{"compound": "full-Heusler AlCo2Mn", "method": "vdW-DF-C09", "total spin moment [μB per formula unit]": 4.02}
{"compound": "CsBrF6", "space_group": "R-3", "method": "r²SCAN+rVV10", "total spin moment per formula unit [μB]": 0.00}